Task: estimate the r2SCAN with spin-orbit coupling result for rhombohedral BiInSe2S in R3m, rhombohedral.
Answer: electronic band gap E_g at the r²SCAN+SOC level 0.87 eV